Q: What does r²SCAN give for intermetallic Zr2Cu2Be15 in R-3m?
A: The net moment per formula unit is 0.00 μB.

Q: What does r2SCAN+rVV10 give for PbBi2O4Br2 in I4/mmm?
A: The net moment per formula unit is 0.00 μB.